r2SCAN predicts that a neutral missing Al atom in orthorhombic gadolinium aluminate (Al-rich) has an energy of formation with atoms fixed at their unrelaxed positions of 14.33 eV and a change in total magnetic moment of 1 μ_B. r2SCAN+rVV10 predicts that a neutral missing Bi atom in Fr₃Bi₂Cl₉ [P3̄m1] (Bi-rich) (remark: ends as Cl on Bi's site beside a vacancy of Cl) has an energy of formation with atoms fixed at their unrelaxed positions of 7.51 eV and a change in total magnetic moment of 1 μ_B. r2SCAN+rVV10 gives a neutral Ta vacancy in 6R-TaSe2 [R3m] (site 3a at 0 0 0, Ta-rich) an energy of formation with atoms fixed at their unrelaxed positions of 3.60 eV. r2SCAN gives a neutral missing Al atom in ScMnAl [Imma] (Al-rich) an energy of formation with atoms fixed at their unrelaxed positions of 2.63 eV and a change in total magnetic moment of 0.0 μ_B. r2SCAN gives a neutral missing Si atom in Ge₅Si₁₁ [P1] (site 1a at 0.37 0.29 0.87, Si-rich) (remark: ends as Ge on Si's site beside a vacancy of Ge) an energy of formation with atoms fixed at their unrelaxed positions of 4.17 eV and a change in total magnetic moment of 0.0 μ_B.